DFT results

Crystal & Space group & Functional & Theoretical nonpolar reference bandgap [eV] \\
\hline
triclinic SrBaSi$_4$O$_4$N$_4$ & P1 & r²SCAN & 4.13 \\